Calculated properties

- ordered Cs1.5Li0.5MgCl4 (space group P-3m1): r2SCAN+rVV10 quadrupole coupling size (Mg) 5.40 MHz, highest NQR line (Mg) 1.62 MHz